Simulation summary

formula; symmetry; method; result
double perovskite Sr₂GdIrO₆; -; r2SCAN meta-GGA; "Vzz(Sr) -4.33 ×10²¹ V/m²; electric field gradient asymmetry η at the strontium nucleus 0.51; unsigned quadrupole coupling constant (QCC) of Sr 31.9 MHz; highest pure quadrupole resonance frequency of strontium 5.21 MHz; Vzz(Gd) 1.68 ×10²¹ V/m²; electric field gradient asymmetry η at the gadolinium nucleus 0.89"
monoclinic AgIn₅Te₈; C2, #5; r2SCAN+rVV10; "Vzz(Ag) 1.18 ×10²¹ V/m²; electric field gradient asymmetry η at the silver nucleus 0.12"